| crystal | space group | system | method | remark | result | experimental value |
|---|---|---|---|---|---|---|
| K$_{2}$WO$_{4}$ (potassium orthotungstate) | C2/m | - | r2SCAN | - | theoretical density 4.24 g/cm^3; formation energy ΔE$_{cp}$ relative to the most competing phases -105 meV/atom; cohesive energy 5.38 eV/atom | density 4.208 g/cm³ (monoclinic) |
| LaInOSe$_{2}$ | Aem2 | - | r2SCAN shifted to the HSE06 gap | - | calculated offset of the absorption onset above the band gap 0.25 eV; absorption threshold for vertical transitions at α = 10 μm⁻¹ 3.27 eV; direct contribution to the absorption coefficient at 589 nm 1.1 per μm; ideal solar cell efficiency for a 0.5 μm thick absorber with direct absorption only 18.3 % | - |
| a-Sb$_{17}$Ge$_{15}$Te$_{47}$S$_{21}$ | - | - | r2SCAN+rVV10 | a learned potential made the glass | optical relative permittivity ε$_{opt}$ 12.7; static relative permittivity 30.5 | - |
| actinium neptunium titanium oxide (AcNpTiO$_{6}$) | P312 | - | r2SCAN | - | absolute local spin moment on Np including SOC 1.64 Bohr magnetons; total spin mag. moment incl. SO coupling 1.84 μB per formula unit | - |
| Ti$_{5}$Si$_{2}$Bi | I4/mcm | - | r2SCAN | - | ρλ product along the least favorable axis 24.8 ×10⁻¹⁶ Ω m² | - |
| Co-Pd compound CoPd$_{8}$ | I4/mmm | (110) facet, terminated by 3 Pd, with CoPd$_{2}$ beneath | r2SCAN | - | γ$_{surf}$ 1.68 J m⁻² | - |
| sodium strontium arsenide (NaSrAs) | P-62m | holes | HSE06 with spin–orbit coupling | - | S (300 K, doping 1e+18 cm⁻³) 427 μV/K; S (300 K, doping 1e+19 cm⁻³) 237 μV/K; S (300 K, doping 1e+20 cm⁻³) 92 μV/K; S (300 K, doping 1e+21 cm⁻³) 55 μV/K | - |
| Ru-Co-Al compound RuCo$_{3}$Al$_{4}$ | P4/mmm | - | optPBE-vdW | - | ΔE$_{f}$ -0.63 eV/atom | - |
| gadolinium molybdenum oxide (GdMo$_{5}$O$_{8}$) | P2$_{1}$/c | - | r2SCAN+U | - | atomic volume 12.7 Å³/atom | - |
| Sc-Mg-Ag compound Sc$_{5}$Mg$_{4}$Ag | P4/mmm | - | r2SCAN | - | average Bader charge of Sc 1.05 e; average Bader charge of Mg -0.78 e; average Bader charge of Ag -2.10 e | - |
| indium aluminum phosphide (In$_{3}$Al$_{2}$P$_{5}$) | R3m | - | PBEsol | doubtful | electron band mass 0.37 m_0 | - |
| Y-Hf-Ir-In compound Y$_{2}$HfIr$_{2}$In$_{3}$ | Amm2 | - | r2SCAN | - | density of electronic states at ε$_{F}$ 0.47 per eV per atom | - |